a learned potential, harmonic, on a structure that the potential relaxed and DFT didn't predicts that PbB2O4 [R-3] has a MLIP-predicted lowest ω_opt(Γ) (< 0 if imaginary) of 5 1/cm, a MLIP highest zone-center phonon frequency without the non-analytical correction of 1508 1/cm, a lowest cell-doubling zone-boundary phonon frequency (MLIP, imaginary modes shown as negative) of -12 1/cm and a maximum phonon frequency (machine-learning potential) of 1514 1/cm.

PET-MAD, harmonic, on a structure that the potential relaxed and DFT didn't predicts that AgBiS2 [C2, monoclinic] has a MLIP-predicted lowest ω_opt(Γ) (< 0 if imaginary) of 44 1/cm, a MLIP highest zone-center phonon frequency without the non-analytical correction of 259 1/cm, a lowest cell-doubling zone-boundary phonon frequency (MLIP, imaginary modes shown as negative) of 26 1/cm, an imaginary soft-mode frequency from an ML potential (most negative value, 0 if none) of 0 1/cm, a maximum phonon frequency (machine-learning potential) of 268 1/cm and an average phonon frequency from a machine-learning interatomic potential of 131 1/cm.

PET-OMAD, harmonic (on a structure that the potential relaxed and DFT didn't) predicts that NaInSnTe4 [I-4, tetragonal] (element: In) has a MLIP-predicted lowest ω_opt(Γ) (< 0 if imaginary) of 34 1/cm, a MLIP highest zone-center phonon frequency without the non-analytical correction of 185 1/cm, a lowest cell-doubling zone-boundary phonon frequency (MLIP, imaginary modes shown as negative) of 13 1/cm, an imaginary soft-mode frequency from an ML potential (most negative value, 0 if none) of 0 1/cm, a maximum phonon frequency (machine-learning potential) of 193 1/cm and an average phonon frequency from a machine-learning interatomic potential of 103 1/cm.

PET-OMAD, harmonic, on a structure that the potential relaxed and DFT didn't gives Ca2ZnSi3 [Imm2] a MLIP-predicted lowest ω_opt(Γ) (< 0 if imaginary) of 80 1/cm, a MLIP highest zone-center phonon frequency without the non-analytical correction of 452 1/cm, a lowest cell-doubling zone-boundary phonon frequency (MLIP, imaginary modes shown as negative) of 50 1/cm, an imaginary soft-mode frequency from an ML potential (most negative value, 0 if none) of 0 1/cm, a maximum phonon frequency (machine-learning potential) of 456 1/cm and an average phonon frequency from a machine-learning interatomic potential of 215 1/cm.